crystal & space group & functional & result \\
\hline
Mg2ZnTe3 & Cmc21 & the study of doping limits (r2SCAN+rVV10, against HSE06's band edges) & n-type doping limit below the conduction-band bottom 0.57 eV \\
MgAl2S4 & R-3m & the study of doping limits (r2SCAN+rVV10, against HSE06's band edges) & n-type doping limit below the conduction-band bottom 0.67 eV; p-type doping limit above the valence-band top 1.09 eV \\